When cubic CdO2 (space group #205) is calculated with r²SCAN, the unit cell volume is 150.0 Å³ and the number of formula units Z is 4.
When Ag2HgSiS2Se2 (space group #42) is calculated with PET-OMAD-S (machine-learned potential), the cell volume is 747.3 Å³ and the number of formula units Z is 4.
We ran HSE on Sr2ZrTiO6 (space group Pm) and found that its unit cell volume is 174.9 Å³ and its number of formula units Z is 1.
When zirconium tantalum gallium carbide (Zr2Ta4Ga3C3) (space group #15) is calculated with r²SCAN, the unit cell volume is 715.7 Å³, the number of atoms in the cell is 48 and the volume per atom is 14.91 Å³.
When Lu3ScB8 (space group P6/mmm) is calculated with OFR2, the conventional cell volume is 129.8 Å³ and the number of formula units Z is 1.
We ran r2SCAN+rVV10 on indium gallium aluminum oxide (InGa2AlO6) (space group #146) and found that its unit-cell volume (hexagonal axes) is 297.9 Å³, its number of formula units Z is 3 and its volume per atom is 9.930 Å³.
When KNi2Se3 (space group R-3m) is calculated with GGA-PBE, the cell volume V (hexagonal axes) is 860.4 Å³, the number of atoms in the cell is 36 and the volume per atom is 23.90 Å³.
We ran r²SCAN on beryllium niobium oxide (Be2Nb2O5) (space group #160) and found that its volume of the conventional unit cell (hexagonal axes) is 275.7 Å³ and its number of atoms in the cell is 27.
We ran PET-OMAD-S (machine-learned potential) on Cd5Se3Te2 (space group R3m) and found that its unit-cell volume (hexagonal axes) is 915.2 Å³, its number of atoms in the cell is 30 and its volume per atom is 30.51 Å³.
We ran PET-OMat-S+D3(BJ) (machine-learned potential) on cinnabar-type HgTe and found that its unit cell volume is 182.7 Å³ and its number of formula units Z is 3.
When Zr3TaC2 (space group P-3m1) is calculated with r2SCAN+SOC, the conventional cell volume (Z = 2) is 196.0 Å³.
When Cd3Hg2Se5 (space group I-4m2) is calculated with MS1, the cell volume V (20 atoms) is 585.8 Å³.